Q: What does DFT (PBEsol) give for scheelite-type strontium molybdate (space group I4_1/a)?
A: The E_f is -2.61 eV atom⁻¹.
Experimentally, it has a formation enthalpy of -370.3 kcal/mol (298 K).

Q: What does r2SCAN+U give for SnFe2TlO6 (space group P1)?
A: The dNN(Fe–O) is 1.98 Å, the dNN(Sn–O) is 2.04 Å and the dNN(Tl–O) is 2.16 Å.

Task: estimate the r2SCAN meta-GGA result for Zn2GeSe4 (space group I-42m) (at 600 K).
Answer: lattice heat conductivity 3.2 W m⁻¹ K⁻¹, lattice thermal conductivity κ_pure of isotopically pure material 3.2 W m⁻¹ K⁻¹, lattice thermal conductivity of a polycrystal with 100 nm grains 2.1 W m⁻¹ K⁻¹, lattice contribution to the thermal diffusivity 1.9 mm²/s, heat capacity at constant volume (Cv) 1.66 MJ/(m³ K) and heat-capacity-weighted anharmonic linewidth (% of frequency) 2.4

Task: estimate the r2SCAN+rVV10 with HSE06 band edges result for a face-centered cubic Al (111)/monoclinic ZrS3 (001) stack (remark: this method failed a lab check: a barrier's change between two metals on one substrate).
Answer: Ec − EF at the interface 0.229 eV and EF − Ev at the interface 1.74 eV

Q: What does r2SCAN+rVV10 give for Nb (110) bonded to Li2O (111)?
A: The interfacial spacing d is 2.52 Å.

Task: estimate the r2SCAN meta-GGA result for the (10-11) surface of Ba3Al5 (space group P63/mmc) (ending in Al over Ba).
Answer: workfunction 1.99 eV

Task: estimate the GFN1-xTB (tight binding) result for SnPb3Se3Te (space group Amm2) (remark: without LO-TO splitting).
Answer: top zone-centre optical mode 184 cm⁻¹

Task: estimate the r2SCAN meta-GGA result for Ag2PtCa3 (space group Cmmm).
Answer: dNN(Ca–Pt) 3.00 Å and dNN(Ca–Ag) 3.08 Å

Task: estimate the r2SCAN meta-GGA result for Tb5TlTe4 (space group I4/m).
Answer: crystal density 8.45 g cm⁻³, E_hull (compound itself excluded from the hull) -1 meV/atom and electronic density of states at the Fermi level N(EF) 0.37 per eV per atom

Task: estimate the r2SCAN+rVV10 result for TaMnTe5 (space group Cmcm).
Answer: ⟨q_Bader⟩(Mn) 0.79 e, ⟨q_Bader⟩(Ta) 1.41 e and ⟨q_Bader⟩(Te) -0.44 e

Task: estimate the HSE06 hybrid DFT result for CaK3HAs2O8 (space group C2/m).
Answer: calculated bandgap energy 5.97 eV

Q: What does r2SCAN+SOC give for CB electrons in Be3ZnTe4 (space group P-43m)?
A: The maximum PF/τ at 300 K with a Seebeck coefficient of at least 100 μV/K in magnitude is 11 ×10¹⁰ W/(m K² s) and the maximum PF/τ at 600 K with a Seebeck coefficient of at least 100 μV/K in magnitude is 41 ×10¹⁰ W/(m K² s).